{"formula": "HgBr", "sg": "I4/mmm", "xc": "r2SCAN+D3(BJ)", "cell volume V [Å³]": 243.5, "number of atoms in the cell": 8}
{"formula": "PbHg₂S₃", "sg": "P3̄m1, trigonal", "xc": "MACE-MPA-0 (machine-learned potential)", "cell volume V (Z = 1) [Å³]": 139.6}
{"formula": "NbTiSi₄", "sg": "Pmma, orthorhombic", "xc": "GGA-PBEsol", "cell volume V [Å³]": 171.5, "number of atoms in the cell": 12}
{"formula": "tetragonal TlInTe2", "sg": "I4/mcm", "xc": "revTPSS", "cell volume V (16 atoms) [Å³]": 514.4}
{"formula": "Al₄CuAg₂Ir", "sg": "P3m1, trigonal", "xc": "BEEF-vdW", "cell volume V (8 atoms) [Å³]": 130.7}
{"formula": "SrMo₂O₁₂As₂", "sg": "P2₁/c, monoclinic", "xc": "r²SCAN", "cell volume V (34 atoms) [Å³]": 476.7, "volume per atom [Å³]": 14.02}
{"formula": "AlBNAs", "sg": "Pmm2, orthorhombic", "xc": "DFT-LDA", "cell volume V [Å³]": 47.41, "number of formula units Z": 1}
{"formula": "CsPbClI2", "sg": "Pmmm", "xc": "GGA-PBE", "cell volume V [Å³]": 228.0, "number of atoms in the cell": 5}
{"formula": "ordered Na₀.₅Li₀.₅Ta₀.₅Nb₀.₅O₃", "sg": "C2, monoclinic", "xc": "GGA-PBEsol", "cell volume V [Å³]": 258.3, "number of atoms in the cell": 20}
{"formula": "C₁₂N₈S₂", "sg": "C2/m, monoclinic", "xc": "r2SCAN+D4", "cell volume V (Z = 2) [Å³]": 635.4}
{"formula": "ordered Hg₀.₅Cd₀.₅S₀.₇₅Se₀.₂₅", "sg": "P3m1, trigonal", "xc": "Stillinger-Weber (force field)", "cell volume V (8 atoms) [Å³]": 205.5}
{"formula": "YLaO₂", "sg": "R3̄m, rhombohedral", "xc": "MACE-MPA-0 (machine-learned potential)", "cell volume V (hexagonal axes) [Å³]": 254.5, "number of atoms in the cell": 12}
{"formula": "Zn₅CdTe₃Se₃", "sg": "Cm, monoclinic", "xc": "Stillinger-Weber (force field)", "cell volume V [Å³]": 633.0, "number of formula units Z": 2, "volume per atom [Å³]": 26.38}
{"formula": "V2GeO4F2", "sg": "Pnma", "xc": "CHGNet 0.3.0 (machine-learned potential)", "cell volume V [Å³]": 438.5, "number of formula units Z": 4}
{"formula": "AuRbI₂", "sg": "P4/mbm, tetragonal", "xc": "HSE", "cell volume V [Å³]": 366.7, "number of atoms in the cell": 8}
{"formula": "BaNbSbO6", "sg": "Cm", "xc": "r²SCAN", "cell volume V [Å³]": 286.1, "number of atoms in the cell": 18, "volume per atom [Å³]": 15.89}
{"formula": "IrZrLiSi", "sg": "F4̄3m, cubic", "xc": "r2SCAN-L", "cell volume V [Å³]": 238.0, "number of atoms in the cell": 16}
{"formula": "SbTeI", "sg": "C2/m, monoclinic", "xc": "r2SCAN+D4", "cell volume V (Z = 4) [Å³]": 435.4, "volume per atom [Å³]": 36.28}
{"formula": "Ga₇As₆Sb", "sg": "R3m, rhombohedral", "xc": "PET-OMat-S (machine-learned potential)", "cell volume V (hexagonal axes, 42 atoms) [Å³]": 1037}
{"formula": "AuCr₄GeC₂", "sg": "P6̄m2, hexagonal", "xc": "HSE", "cell volume V (Z = 1) [Å³]": 88.89}
{"formula": "Ga₂Ni₃Ti₃B", "sg": "Amm2, orthorhombic", "xc": "GGA-PBEsol", "cell volume V (18 atoms) [Å³]": 227.3}
{"formula": "Sn₂C₃Si₃", "sg": "P3m1, trigonal", "xc": "MACE-MPA-0 (machine-learned potential)", "cell volume V [Å³]": 130.6, "number of formula units Z": 1, "volume per atom [Å³]": 16.33}
{"formula": "Co₈Pd", "sg": "I4/mmm, tetragonal", "xc": "r2SCAN+rVV10", "cell volume V (18 atoms) [Å³]": 201.9}
{"formula": "MgAg₂GeTe₄", "sg": "I4̄2m, tetragonal", "xc": "r²SCAN", "cell volume V (16 atoms) [Å³]": 512.0}